DFT results

## tetragonal PdBF₅ [P4/n]
GW (G₀W₀@r²SCAN) results
calculated Eg: 4.04 eV

## rhombohedral AlCdSbTe [R3m]
DFT-HSE06 results
calculated Eg: 1.69 eV

## tetragonal zinc diarsenide (ZnAs₂) [I4₁22]
DFT-PBEsol results
calculated Eg: 0.29 eV
experimental value: ZnAs2 (P21/c): band gap = 0.9 eV (298 K)

## Zn2MnWS6 [P3]
r²SCAN+rVV10 results
calculated Eg: 0.00 eV

## monoclinic PtAgTe₄ [P2/m]
r²SCAN+rVV10 results
calculated Eg: 0.00 eV

## monoclinic KGeAsSe₃ [P2₁/m]
DFT-HSE06 results
calculated Eg: 1.11 eV

## orthorhombic PdK₂Br₂Cl₂ [Pmm2]
r²SCAN+rVV10 results
calculated Eg: 1.45 eV

## monoclinic arsenic sulfoiodide (AsSI) [P2₁/m], at the lattice parameters of AsSBr
r²SCAN+D4 results
calculated Eg: 1.36 eV

## monoclinic BiYO₄ [C2/c]
DFT-PBEsol results
calculated Eg: 0.72 eV

## β-lithium beryllium silicate
DFT-HSE06 results
calculated Eg: 8.04 eV

## CuReO4 [P3121]
DFT-HSE06 results
calculated Eg: 2.66 eV

## CaHoCuSe2S [Cmcm]
DFT-HSE06 results
remark: 4f levels left out
calculated Eg: 1.84 eV

## hexagonal GaCoY₃S₇ [P6₃], spin-paired calculation
DFT-r2SCAN results
calculated Eg: 0.00 eV

## rhombohedral RuCo₂VTaTiCaSb₄ [R3m]
DFT-r2SCAN results
calculated Eg: 0.31 eV

## orthorhombic PuPaKS₄ [Imma]
DFT-HSE06 results
calculated Eg: 1.77 eV

## triclinic C₂₄H₁₆CoN₁₀Se₂ [P1̄]
DFT-HSE06 results
calculated Eg: 2.87 eV

## kalsilite (KAlSiO4) [P63]
DFT-HSE06 results
calculated Eg: 6.35 eV

## monoclinic Sn₂PbCd₃Se₄Te₂ [C2]
r²SCAN+SOC results
remark: doubtful: the gap is so narrow that the bands may be crossed or inverted
calculated Eg: 0.04 eV

## trigonal HgCd₃Se₂Te₂ [P3m1]
HSE12 results
calculated Eg: 0.92 eV

## monoclinic ordered Si₀.₅Ge₂.₅P₄ [Cc]
vdW-DF2 results
calculated Eg: 0.49 eV

## trigonal NbHfSi₂C₄ [P3m1], (0001) biaxial strain, ε∥ = -2.25%, ε⊥ = 0
DFT-HSE06 results
calculated Eg: 0.00 eV

## monoclinic NpCuLi₂S₄ [P2/m]
DFT-HSE06 results
calculated Eg: 0.34 eV

## tetragonal ZnNiCo₂ [P4mm]
DFT-HSE06 results
calculated Eg: 0.00 eV

## ZrSn2S2Se4 [C2/m]
r²SCAN+rVV10 results
calculated Eg: 0.52 eV